| Compound | Space group | Theory | Result |
|---|---|---|---|
| intermetallic Cs₃RbAu₄ | Pm3̄m | hybrid DFT (HSE06) | unit-cell volume 404.2 Å³; number of formula units Z 1 |
| intermetallic Y₂Zn₂Cu | C2/m | PET-OMat-S (machine-learned potential) | volume of the unit cell (Z = 4) 418.1 Å³ |
| ordered Cs₀.₅Rb₀.₅BrF | Cmcm | hybrid DFT (HSE06) | unit cell volume 716.1 Å³; number of atoms in the cell 24; volume per atom 29.84 Å³ |
| Al2TiO5 | Pnnm | PET-MAD-S 1.6 (machine-learned potential) | unit-cell volume 375.1 Å³; number of atoms in the cell 32 |
| Li5Pt | P-62m | TPSS | cell volume (Z = 1) 92.32 Å³ |
| intermetallic VIr | Pmma | DFT (PBE) | cell volume V 55.72 Å³; number of formula units Z 2 |
| ordered In₀.₂₅Al₀.₇₅N | P3m1 | DFT (PBEsol) | volume of the conventional unit cell 93.20 Å³; number of atoms in the cell 8 |
| BaPtTeO₆ | P312 | DFT (r2SCAN) | volume of the unit cell 139.5 Å³; number of atoms in the cell 9 |
| Cs₂Pb₂TeS₂ | C2/m | r2SCAN+rVV10 | cell volume V (14 atoms) 577.1 Å³; volume per atom 41.22 Å³ |
| intermetallic HfAl | P4/mmm | DFT (r2SCAN) | unit-cell volume 37.09 Å³; number of atoms in the cell 2 |
| ZnAlAsSe | R3m | DFT (r2SCAN) | unit cell volume (hexagonal axes) 273.4 Å³; number of atoms in the cell 12; volume per atom 22.78 Å³ |
| InBiS₃ (indium bismuth sulfide) | Pnma | MACE-MPA-0 (machine-learned potential) | unit cell volume 499.6 Å³; number of atoms in the cell 20 |
| ScInN2 | P3m1 | DFT-LDA | cell volume V (4 atoms) 57.26 Å³ |
| intermetallic SrAg₅ | F4̄3m | PBEsol+D3(BJ) | unit cell volume (24 atoms) 456.7 Å³ |
| SnSb₃ (tin antimonide) | Im3̄m | r2SCAN+rVV10 | volume of the unit cell 229.7 Å³; number of formula units Z 2 |
| BaCo2Ga2 | I4/mmm | DFT (PBEsol) | unit cell volume (Z = 2) 193.5 Å³; volume per atom 19.35 Å³ |